First-principles data

TiMnRhGa in #119 | r2SCAN | Néel temperature TN: 426 K | magnetic transition temperature (MFA): 557 K | Curie-Weiss temperature θCW: -742 K | bandwidth of the spin-wave dispersion: 93 meV
Na2RuO4 in P21/c | r2SCAN | Néel temperature TN: 23 K | magnetic transition temperature (MFA): 95 K | Curie-Weiss temperature θCW: -106 K | bandwidth of the spin-wave dispersion: 25 meV | speed of the fastest magnons: 11 km/s | lowest spin-wave speed c_min: 2.7 km/s
KNa2MnS4 in I-42m | r2SCAN+rVV10 | Néel temperature TN: 27 K | magnetic transition temperature (MFA): 36 K | Curie-Weiss temperature θCW: -46 K | bandwidth of the spin-wave dispersion: 11 meV | speed of the fastest magnons: 6.4 km/s | lowest spin-wave speed c_min: 5.0 km/s
NiP2O6 in #15 | r2SCAN+U | Néel temperature TN: 14 K | magnetic transition temperature (MFA): 20 K | Curie-Weiss temperature θCW: 0.75 K | bandwidth of the spin-wave dispersion: 7.8 meV | speed of the fastest magnons: 1.8 km/s | lowest spin-wave speed c_min: 0.95 km/s